First-principles data

crystal & symmetry & case & functional & remark & peak relaxation-time-normalized power factor at 300 K [×10¹⁰ W/(m K² s)] & peak relaxation-time-normalized power factor at 600 K [×10¹⁰ W/(m K² s)] & peak relaxation-time-normalized power factor at 900 K [×10¹⁰ W/(m K² s)] \\
\hline
BTON (BaTaO₂N) & P4/mmm, No. 123 & hole carriers & r2SCAN + SOC & The undoped crystal's own electrons and holes change the coefficient by 10 μV/K or more up to 10¹⁹ per cm³ at 900 K, and the second set's often at heavier doping and lower temperature too. Those values hang on the gap, and on giving electrons and holes the same relaxation time. r2SCAN usually makes a gap too narrow. HSE06 gives these bands a gap of 1.43 eV & 27 & 82 & 130 \\
geversite (platinum diantimonide) & - & electrons in the conduction band & HSE06 + SOC & - & 11 & 36 & 72 \\